compound	space group	case	functional	remark	electron work function [eV]
Mg3Sc3Pd2Au	-	(10-10) film, about 12 Å thick (on the ordered crystal's own axes), with Cd for the outermost Mg	vdW-DF-cx	-	3.14
La3PI3	I4_132	(310)-oriented surface	DFT (r2SCAN)	-	2.72
VCoGe	Pnma	(010)-oriented surface, 5.5 Å thin film	DFT (r2SCAN)	doubtful	4.56
Y2IrAgC	P4/mmm	(100)-oriented surface, YAg-terminated, with YIrC beneath	DFT (r2SCAN)	-	3.01
ZrVMo	Imma	(013)-oriented surface	DFT (r2SCAN)	-	3.80
MgCo6AsP3	Amm2	(001)-oriented surface, Mg-terminated, with Co beneath	DFT (r2SCAN)	-	3.53
ScZn2Ga2	I4/mmm	(100)-oriented surface, 7.8 Å thin film	DFT (LDA)	-	4.42
MgZr8	Cmcm	(150)-oriented surface	DFT-PBEsol	-	3.43
Sr5As2OS	P4/mmm	(101)-oriented surface, terminated by half a plane of Sr2O, with Sr beneath	r²SCAN+rVV10	-	2.34
In2AlSb3	Cmc2_1	(100)-oriented surface, 8.9 Å thin film	DFT-PBEsol	-	4.53
Yb2Ge	Pnma	(001) surface, ending in Yb over Ge	DFT (r2SCAN)	-	2.81
TaSn2PtSe8	Pm	ultrathin sheet, 2 monolayers	r²SCAN+rVV10	-	5.35